crystal, symmetry, functional, result
C8H8Br2CdN2S2, P-1, r²SCAN+rVV10, first-neighbor distance r(Cd–Br) 2.73 Å
hexagonal CoNi5, P-6m2, r2SCAN meta-GGA, closest Co–Co contact distance 2.46 Å; closest Ni–Ni contact distance 2.46 Å